Calculated properties

## Cs2HfF6 [P-3m1]
r2SCAN+rVV10 results
total spin moment: 0.00 μB per formula unit

## CuRh3O6 [R3]
r2SCAN results
total spin moment: 2.0 μB per formula unit

## Rb3Ag2CoF9 [C2/m]
r2SCAN+U results
total spin moment: 3.0 μB per formula unit

## Fe2PoBr8 [C2/m]
r2SCAN+U+rVV10 results
total spin moment: 0.00 μB per formula unit